Computed values

Compound	Space group	Theory	Result
TaZr2C3	#139	PET-OMat-S (machine-learned potential)	volume of the conventional unit cell 148.4 Å³; number of atoms in the cell 12; volume per atom 12.37 Å³
B2 PdCu	Pm-3m	PBE	unit-cell volume 27.41 Å³; number of atoms in the cell 2
SnGe6Se2S3Te2	Imm2	r2SCAN	unit cell volume 688.2 Å³; number of formula units Z 2
Y2CuZn4Ga3	#115	PBEsol	cell volume 171.8 Å³; number of formula units Z 1
Sr2CdH6	Fm-3m	PBEsol	conventional cell volume (Z = 4) 447.0 Å³; volume per atom 12.42 Å³
ZrTiS4	#115	PBE	cell volume 117.5 Å³; number of formula units Z 1; volume per atom 19.58 Å³
Au	Pmmm	r²SCAN+rVV10	unit-cell volume (57 atoms) 1051 Å³; volume per atom 18.43 Å³
SmCrS3	#62	r2SCAN	cell volume 375.2 Å³; number of atoms in the cell 20
Ni5AuIn2	#139	PBEsol	unit cell volume 214.2 Å³; number of atoms in the cell 16
V3Cr	#123	HISS	cell volume (Z = 1) 49.77 Å³
BiSbSeTe2	#10	optB88-vdW	cell volume (10 atoms) 337.2 Å³
Al2InN3	#164	PET-MAD-S 1.6 (machine-learned potential)	unit cell volume 58.03 Å³; number of formula units Z 1; volume per atom 9.671 Å³
Ca2VO4	#139	r²SCAN+rVV10	cell volume V 164.3 Å³; number of atoms in the cell 14; volume per atom 11.73 Å³
K2WO4	#12	revTPSS	conventional cell volume (28 atoms) 530.3 Å³
RuRhAl2	Pm	PBE	cell volume 162.8 Å³; number of formula units Z 3
Sc2Rh5Sn	#55	r2SCAN	unit cell volume (16 atoms) 249.3 Å³